Computed values

Ta4WCr (#123)
functional: DFT-r2SCAN
density of states at the Fermi level with spin-orbit coupling: 0.87 per eV per atom
binding energy per atom relative to free atoms (SOC included): 6.86 eV per atom